Calculated properties

formula; space group; case; theory; remark; result
Al4Ba3O9; P-1, #2; T/K = 600; r²SCAN; -; "lattice thermal conductivity along the a axis 1.3 W/mK; b-axis lattice thermal conductivity 1.7 W/mK; c-axis lattice thermal conductivity 1.8 W/mK"
Y6SbP2S3; P-1, #2; -; PBEsol; -; average DOS within approximately ±0.4 eV of the Fermi level 0.313 states/eV per atom
cubic LaRu2(110)/monoclinic SrBi2O4(100) interface; -; -; r2SCAN+rVV10; this method failed a lab check: work of separation; interfacial work of separation 1.49 J/m²
ScFe2Ga; Pmma; -; r²SCAN; -; "per-atom electron population of the occupied Ga(4p) states 2.6; centre of gravity of the occupied Ga 4p states with respect to the Fermi energy -2.86 eV"
LaZnInGa2; Imm2; -; PET-OMAD-S (machine-learned potential); -; K0 65 GPa
In0.5Al0.5As/In0.4375Ga0.5625As on InP(001); -; -; HSE06 + SOC; -; "conduction band offset Ec(In0.4375Ga0.5625As) − Ec(In0.5Al0.5As) -0.498 eV; valence band offset Ev(In0.5Al0.5As) − Ev(In0.4375Ga0.5625As) -0.304 eV; calculated bandgap of In0.5Al0.5As 1.429 eV; calculated bandgap of In0.4375Ga0.5625As 0.627 eV"
AlCo3; Fm-3m, #225; -; r²SCAN; -; "plasma energy 6.87 eV; square root of the mean-square Fermi velocity 5.41 ×10⁵ m/s; ρλ 8.22 ×10⁻¹⁶ Ω m²; transport spin polarization Pt 83 %"
LiSr3NbO6; R-3c; holes; HSE06 + SOC; -; "peak τ-scaled power factor σS²/τ at 300 K 16 ×10¹⁰ W/(m K² s); peak τ-scaled power factor σS²/τ at 600 K 25 ×10¹⁰ W/(m K² s); peak τ-scaled power factor σS²/τ at 900 K 27 ×10¹⁰ W/(m K² s)"
hexagonal ZrP; -; -; PBEsol with the coupling to phonons; -; electronic specific heat coefficient γ 1.72 mJ/(mol K²)
Cu3Pd4V; P4/mmm, #123; -; r²SCAN; -; enthalpy of formation -0.2 eV per atom
LiNb2OTe4Cl10; P1; -; r2SCAN+rVV10; -; enthalpy of formation -1.3 eV per atom
beta-Ga2O3; C2/m; In on Ga's site next to S on O's site; r²SCAN; -; "Eb (In_Ga^{0} + S_O^{2+} → (In_Ga-S_O)^{2+}, energy cost of separating the pair) -0.03 eV; Eb (In_Ga^{0} + S_O^{0} → (In_Ga-S_O)^{0}, energy cost of separating the pair) -0.12 eV"
AlBN2; Pmm2, #25; at 8 GPa; rev-vdW-DF2; -; mh* (harmonic average over directions) 1.218 m_e
AlIn3GaN5; R3m, #160; [11-20] axis strained uniaxially by -0.75%; PET-OMAD-S (machine-learned potential); -; atomic volume 14 Å³/atom
TlIn5S7; P21/m; -; r²SCAN; -; "principal EFG component Vzz at the Tl site 5.47 ×10²¹ V/m²; asymmetry parameter η of the Tl EFG tensor 0.19"
ZnCdGe2P4; I-4, #82; phosphorus monovacancy (V_P), in the growth regime where the defect forms most readily; r2SCAN with HSE06 band edges; -; "energy of formation for net charge +3 with the electron chemical potential at the VBM 1.67 eV; energy of formation for net charge +2 with the electron chemical potential at the VBM 1.76 eV; energy of formation for net charge +1 with the electron chemical potential at the VBM 1.29 eV; energy of formation for net charge 0 with the electron chemical potential at the VBM 1.76 eV; energy of formation for net charge -1 with the electron chemical potential at the VBM 2.51 eV; energy of formation for net charge -2 with the electron chemical potential at the VBM 4.46 eV"